## Fe5Co2 (C2/m)
r²SCAN with spin–orbit coupling results
magnetic anisotropy energy: 0.015 meV per magnetic atom
magnetic anisotropy field: 0.21 T
magnetic hardness parameter: 0.20
bound on the energy product: 378 kJ/m³
spin magnetisation: 2.49 T